Compound; Space group; Functional; Remark; Result
PtN₂; Pa3̄; HSE06 hybrid DFT; -; magnetic moment 0.00 μB per formula unit
Mg₂HgZnSe₄; I4̄2m; r2SCAN meta-GGA; -; net magnetic moment 0.00 μB/formula unit
Hf₂Se; Pnnm; r2SCAN meta-GGA; -; net moment per formula unit 0.00 μB
NiPSe₃; C2/m; rVV10; not the ground state; magnetic moment per formula unit 1.70 μB
Li₆CdSe₄; P4̄2m; HSEsol; -; total magnetic moment per formula unit 0.00 μB
Sr₄Re₇O₂₈Cl; P2; r2SCAN meta-GGA; -; total magnetic moment per formula unit 0.00 μB
Co(BF₄)F; C2/c; r2SCAN+U; -; net magnetic moment 0.00 μB/formula unit
Cr₄Tl₁₃Sb₄; I4̄m2; DFT (PBE); -; net magnetic moment 0.00 μB per formula unit
Sr₄Dy₂NiAl₂O₁₁; C2/m; r2SCAN meta-GGA; 4f moments left out; total moment μ_tot 0.00 μB per formula unit
Co₂Ru₂GeSi₃; Pm; DFT (PBE); another spin order may be lower; magnetic moment per formula unit 1.11 μB
LuScV₃O₈; Cm; r2SCAN meta-GGA; another spin order may be lower; net magnetic moment 5.00 μB per formula unit
MnFe7(PO4)8; Pm; r2SCAN+U; -; total spin moment 1.00 μB per formula unit
HgTe₉; C2; r2SCAN+rVV10; -; magnetic moment per formula unit 0.00 μB
AlNb₂N₃; R3̄m; r2SCAN meta-GGA; -; total moment μ_tot 0.00 μB per formula unit
ε-Au₃In; -; r2SCAN meta-GGA; -; magnetic moment 0.00 μB per formula unit
RbAgAc₂Se₄; R3̄m; r2SCAN+rVV10; -; magnetic moment per formula unit 0.00 μB
ZrTi₂Bi; P4₂/mmc; r2SCAN meta-GGA; -; net magnetic moment 0.00 μB per formula unit
BaCu₂FeS₄; I4̄2m; AM05; another spin order may be lower; total magnetic moment 4.03 μB/formula unit
UTi₂O₆; C2/m; r2SCAN+U; -; net magnetic moment per f.u. 2.00 μ_B
MnAsS₄; C2/m; HSE06 hybrid DFT; -; total magnetic moment 2.27 μB/formula unit
Ti₁₇O₄₇; P2/m; PBEsol+SOC; another spin order may be lower; magnetic moment per formula unit 26.00 μB
BiFe₂AlO₆; R3; SCAN; -; net magnetic moment 0.00 μB per formula unit
TiV3O8; Immm; GAM; another spin order may be lower; total spin moment per formula unit 3.0 μB
TaRuPt₄; F4̄3m; HSE03; another spin order may be lower; total magnetic moment per formula unit 1.37 μB